Calculations on IrSbTe [P213] with DFT-r2SCAN yield a wavenumber of the lowest-lying optical phonon at the Brillouin zone centre (negative if imaginary) of 95.22 1/cm, an orientation-averaged phonon thermal conductivity at 300 K of 17.35 W m-1 K-1 and an isotropic average of the lattice thermal conductivity tensor at 300 K in the absence of isotopic disorder of 18.04 W m-1 K-1.